Calculated properties

Cs₇Fe₄S₈ in Cc was studied in HSE06, where its calculated energy band gap equals 1.88 eV.

Within LAK, RbZn₄P₃ in P4/mmm is found to have a calculated energy band gap of 0.78 eV.

Within r²SCAN+rVV10, Zr₂Nb₂B₃ in C2/m is found to have a calculated energy band gap of 0.00 eV.

CuGa₂Si₂N₅ in Cmc2₁ was studied in r2SCAN, where its calculated energy band gap equals 1.16 eV.